Simulation summary

monoclinic LiNiCO₇S (P2₁) by r2SCAN+U => unit cell volume (Z = 2) 264.7 Å³, volume per atom 12.03 Å³
Au2AgCu (P4/mmm) by HSE12s => unit cell volume (4 atoms) 65.07 Å³, volume per atom 16.27 Å³
trigonal MgTi₃Zr₃Hf (P3m1) by r2SCAN meta-GGA => unit cell volume 331.6 Å³, number of formula units Z 2
monoclinic BaTeO₃ (P2₁/m) by r2SCAN meta-GGA => unit cell volume 187.7 Å³, number of formula units Z 2